{"compound": "NaTlO", "space_group": "R3m, No. 160", "method": "a learned potential, harmonic, on a structure that the potential relaxed and DFT didn't", "first phononic band gap edge ratio from a machine-learned interatomic potential (upper/lower, 1 when there is no gap)": 1.16, "MLIP zero-point energy E_ZPE [meV per atom]": 35.7, "vibrational entropy at 298 K from a machine-learning potential [J/(mol K)]": 99.9}
{"compound": "La3(CN2)4I", "space_group": "P21/m, No. 11", "method": "a learned potential, harmonic, on a structure that the potential relaxed and DFT didn't", "first phononic band gap edge ratio from a machine-learned interatomic potential (upper/lower, 1 when there is no gap)": 1.48, "MLIP zero-point energy E_ZPE [meV per atom]": 97.0, "vibrational entropy at 298 K from a machine-learning potential [J/(mol K)]": 350}